First-principles data

zirconium phosphide (ZrP) [#160] / HSE12s / N(E) within ~0.4 eV of EF: 0.216 states/eV per atom
Bi2 Ge3 Te6 [#1], antimony incorporated on the germanium sublattice (Sb(Ge)) (site 3 of 3), 1 out of 9 / v2-sregTM (remark: doubtful) / N(E) within ~0.4 eV of EF: 0.409 states/eV per atom
BaRh2Zn [R-3m], Ag substituting for Rh, 25% Ag / HSE06 / N(E) within ~0.4 eV of EF: 0.352 states/eV per atom
rock-salt InAs / HISS / N(E) within ~0.4 eV of EF: 0.452 states/eV per atom
intermetallic Sc2PtNiZn4 [#38] / HSE06 / N(E) within ~0.4 eV of EF: 0.390 states/eV per atom
intermetallic AgCu4In [#216], neutral copper-on-silver antisite defect (Cu(Ag)), 24-atom host supercell / PBEsol / N(E) within ~0.4 eV of EF: 0.352 states/eV per atom
nickel cobalt germanide (NiCo2Ge2) [#51], indium incorporated on the germanium sublattice (In(Ge)) (9-fold site), 1 out of 12 / SCAN+rVV10 / N(E) within ~0.4 eV of EF: 0.640 states/eV per atom
intermetallic Co2PdPt5 [#139] / PBEsol / N(E) within ~0.4 eV of EF: 1.344 states/eV per atom / near-EF spin polarization: -45.71 % / Hill-averaged shear modulus GH: 103.1 GPa / isotropic Young's modulus in the Voigt–Reuss–Hill (VRH) scheme: 272.9 GPa / ω_max(Γ) of the simulation cell: 244.6 cm⁻¹ / largest local magnetic moment (spin contribution): 1.938 Bohr magnetons
ordered Sr0.25Ca0.75Sb2 [#8] / AM05 / N(E) within ~0.4 eV of EF: 0.323 states/eV per atom
intermetallic SrPd4Ag [#216] / HSE06 / N(E) within ~0.4 eV of EF: 0.450 states/eV per atom
copper zinc germanide (Cu9Zn2Ge) [#123] / HISS / N(E) within ~0.4 eV of EF: 0.186 states/eV per atom
intermetallic Mg5Pd6Sn [#10] / PBEsol / N(E) within ~0.4 eV of EF: 0.379 states/eV per atom